{"compound": "monoclinic BiAsO3", "space_group": "P21", "method": "DD-RSH-CAM with spin-orbit coupling", "computed electronic band gap [eV]": 4.17}